Computed values

Calculations on Fe6Pd12Cu (R-3) with DFT (r2SCAN) yield a mean Bader basin volume V$_{Bader}$ of Fe of 11.0 Å³, a mean Bader basin volume V$_{Bader}$ of Pd of 15.8 Å³ and a mean Bader basin volume V$_{Bader}$ of Cu of 11.6 Å³.
Calculations on Ta3Be2 (P4/mbm) with DFT (r2SCAN) yield a mean Bader basin volume V$_{Bader}$ of Ta of 17.5 Å³ and a mean Bader basin volume V$_{Bader}$ of Be of 7.5 Å³.
Calculations on CaSr$_{2}$GeO (P4/mmm) with DFT (r2SCAN) yield a mean Bader basin volume V$_{Bader}$ of Sr of 19.6 Å³, a mean Bader basin volume V$_{Bader}$ of Ca of 15.4 Å³, a mean Bader basin volume V$_{Bader}$ of Ge of 50.1 Å³ and a mean Bader basin volume V$_{Bader}$ of O of 15.8 Å³.
With DFT (r2SCAN), we obtain for ZnIr$_{4}$La$_{2}$Ge$_{3}$ (P$\bar{4}$m2) a mean Bader basin volume V$_{Bader}$ of La of 20.1 Å³, a mean Bader basin volume V$_{Bader}$ of Ir of 22.3 Å³, a mean Bader basin volume V$_{Bader}$ of Zn of 12.6 Å³ and a mean Bader basin volume V$_{Bader}$ of Ge of 14.8 Å³.
With DFT (r2SCAN), we obtain for SrCuAgGe2 (I-4m2) a mean Bader basin volume V$_{Bader}$ of Sr of 18.5 Å³, a mean Bader basin volume V$_{Bader}$ of Cu of 16.5 Å³, a mean Bader basin volume V$_{Bader}$ of Ag of 20.7 Å³ and a mean Bader basin volume V$_{Bader}$ of Ge of 22.2 Å³.
Calculations on Ti$_{5}$Ge$_{2}$As$_{2}$ (Cmce) with DFT (r2SCAN) yield a mean Bader basin volume V$_{Bader}$ of Ti of 11.0 Å³, a mean Bader basin volume V$_{Bader}$ of Ge of 21.2 Å³ and a mean Bader basin volume V$_{Bader}$ of As of 24.2 Å³.
Calculations on Pd5AuSi (P4/mmm) with DFT (r2SCAN) yield a mean Bader basin volume V$_{Bader}$ of Pd of 16.2 Å³, a mean Bader basin volume V$_{Bader}$ of Au of 17.8 Å³ and a mean Bader basin volume V$_{Bader}$ of Si of 9.3 Å³.
Calculations on Ir$_{2}$Ac$_{4}$S (R$\bar{3}$m) with r²SCAN+rVV10 yield a mean Bader basin volume V$_{Bader}$ of Ac of 31.6 Å³, a mean Bader basin volume V$_{Bader}$ of Ir of 34.7 Å³ and a mean Bader basin volume V$_{Bader}$ of S of 32.3 Å³.
With DFT (r2SCAN), we obtain for ZnBa$_{2}$O$_{3}$ (C2/c) a mean Bader basin volume V$_{Bader}$ of Ba of 24.4 Å³, a mean Bader basin volume V$_{Bader}$ of Zn of 12.3 Å³ and a mean Bader basin volume V$_{Bader}$ of O of 16.4 Å³.
With DFT (r2SCAN), we obtain for MgCu2Zn10 (Fmmm) a mean Bader basin volume V$_{Bader}$ of Mg of 6.8 Å³, a mean Bader basin volume V$_{Bader}$ of Cu of 13.8 Å³ and a mean Bader basin volume V$_{Bader}$ of Zn of 15.3 Å³.
Calculations on C$_{10}$H$_{16}$BrN$_{2}$O$_{2}$S$_{4}$Sb (P$\bar{1}$) with r²SCAN+rVV10 yield a mean Bader basin volume V$_{Bader}$ of Br of 39.5 Å³.
Calculations on κ-CoMo$_{4}$Zr$_{9}$ with DFT (r2SCAN) yield a mean Bader basin volume V$_{Bader}$ of Zr of 18.6 Å³, a mean Bader basin volume V$_{Bader}$ of Mo of 22.8 Å³ and a mean Bader basin volume V$_{Bader}$ of Co of 22.5 Å³.
Calculations on FePO$_{4}$·H$_{2}$O (C2/c) with r²SCAN+U yield a mean Bader basin volume V$_{Bader}$ of Fe of 7.7 Å³, a mean Bader basin volume V$_{Bader}$ of H of 1.4 Å³, a mean Bader basin volume V$_{Bader}$ of P of 2.7 Å³ and a mean Bader basin volume V$_{Bader}$ of O of 14.9 Å³.
Calculations on AlAu$_{2}$Ba$_{2}$ (C2/m) with DFT (r2SCAN) yield a mean Bader basin volume V$_{Bader}$ of Ba of 30.7 Å³, a mean Bader basin volume V$_{Bader}$ of Au of 38.8 Å³ and a mean Bader basin volume V$_{Bader}$ of Al of 13.8 Å³.
With r²SCAN+U+rVV10, we obtain for VKCsBr$_{6}$ (Cm) a mean Bader basin volume V$_{Bader}$ of Cs of 35.0 Å³, a mean Bader basin volume V$_{Bader}$ of K of 23.8 Å³, a mean Bader basin volume V$_{Bader}$ of V of 9.3 Å³ and a mean Bader basin volume V$_{Bader}$ of Br of 35.6 Å³.
With DFT (r2SCAN), we obtain for Ni$_{2}$Co$_{4}$Y$_{3}$ (P$\bar{6}$m2) a mean Bader basin volume V$_{Bader}$ of Y of 15.3 Å³, a mean Bader basin volume V$_{Bader}$ of Co of 18.7 Å³ and a mean Bader basin volume V$_{Bader}$ of Ni of 18.4 Å³.